DFT results

crystal & space group & functional & remark & result \\
\hline
CaCoGa$_{4}$Ni$_{2}$ & R$\bar{3}$m & DFT-PBEsol & - & unit cell volume (hexagonal axes, 24 atoms) 368.1 Å³ \\
Ga$_{3}$Ti$_{5}$ & I4/mcm & DFT (r2SCAN) & - & unit cell volume 518.1 Å³; number of formula units Z 4 \\
NbAs & P63/mmc & DFT (r2SCAN) & - & unit cell volume 70.32 Å³; number of atoms in the cell 4 \\
chromium diselenide & Cmcm & optPBE-vdW & - & unit cell volume (Z = 4) 243.7 Å³ \\
C$_{48}$Mg$_{31}$Re & Cm & DFT (r2SCAN) & - & unit cell volume (160 atoms) 1726 Å³; volume per atom 10.79 Å³ \\
silver tricyanomethanide & Ima2 & MACE-MPA-0+D3(BJ) (machine-learned potential) & doubtful: it relaxed to a cell whose proportions differ from the given one's by over 8% & unit cell volume (Z = 4) 478.5 Å³ \\
Ni$_{2}$PbY$_{2}$ & Cmmm & DFT (r2SCAN) & - & unit cell volume (Z = 2) 207.9 Å³ \\
C$_{2}$InSc$_{6}$Zn & P4/mmm & DFT-PBEsol & - & unit cell volume 180.3 Å³; number of atoms in the cell 10 \\
CoN$_{4}$Sc$_{2}$V & P$\bar{1}$ & DFT (r2SCAN) & - & unit cell volume 161.4 Å³; number of atoms in the cell 16 \\
As$_{2}$NbO$_{10}$Ta & Amm2 & HISS & - & unit cell volume (28 atoms) 406.8 Å³ \\
Ga4B3P7 & R3 & hybrid DFT (HSE06) & - & unit cell volume (hexagonal axes) 675.0 Å³; number of formula units Z 3; volume per atom 16.07 Å³ \\
Ag$_{4}$PbS$_{6}$Si & Cm & MS1 & - & unit cell volume (24 atoms) 568.5 Å³ \\
AlMn$_{3}$Zn$_{2}$ & P4/mmm & MACE-MPA-0 (machine-learned potential) & - & unit cell volume 80.73 Å³; number of atoms in the cell 6; volume per atom 13.46 Å³ \\
Bi3In5Se12 & Ia-3d & HSE06+D3 & - & unit cell volume (Z = 8) 4301 Å³ \\
Nb2TiTa2C5 & R3m & DFT-PBEsol & - & unit cell volume (hexagonal axes) 323.6 Å³; number of formula units Z 3 \\
WRu & Fd-3m & DFT-PBE & - & unit cell volume (Z = 16) 482.5 Å³; volume per atom 15.08 Å³ \\